When a missing boron atom (VB) in B1 Ba3 O3 P1 in P63/mmc, No. 194 is calculated with HSE, the transition level above valence band (-1/-3) is 0.64 eV and the transition level below conduction band (-1/-3) is 1.63 eV.